BaZrO3(100)/Ba3MgNb2O9(01-11)
functional: r2SCAN+rVV10 with HSE06 band edges
valence band offset (film relative to the substrate): 0.248 eV
conduction band offset (film relative to the substrate): 0.669 eV

L21 Ni2NbAl
functional: r2SCAN+D3
ΔHf: -0.46 eV/atom

lithium mercury bromide Li2HgBr4 [I-4, #82]
functional: r2SCAN+rVV10
rms displacement of Li along c at 298 K: 0.201 Å
rms displacement of Li perpendicular to c at 298 K: 0.207 Å
rms displacement of Hg along c at 298 K: 0.215 Å
rms displacement of Hg perpendicular to c at 298 K: 0.206 Å
rms displacement of Br along c at 298 K: 0.184 Å
rms displacement of Br perpendicular to c at 298 K: 0.189 Å

InGa2Al3As6 [P3m1], +4.5% biaxial strain in the (0001) plane, other dimensions held
functional: HSE06 hybrid DFT
minimum optical phonon frequency ω_min at the Γ point (imaginary modes negative): 37.31 cm⁻¹

Sc2SiS [Cmcm], Sc and Si on each other's sites, charge: 0
functional: r2SCAN meta-GGA
close anti-site pair energy: 5.16 eV

Ga1 N1 O1 Zn1 [Pmc2_1, #26]
functional: PBEsol on HSE06 bands+SOC
spherically averaged electron mobility μn (300 K): 568.2 cm2/V·s

Ta-Ni-Ir compound TaNi4Ir [F-43m, #216]
functional: r2SCAN meta-GGA
calculated energy gap including spin-orbit interaction: 0.00 eV

rubidium chromium molybdenum nitride Rb2CrMoN4 [R3, #146]
functional: HSE06 hybrid DFT
calculated energy band gap: 1.12 eV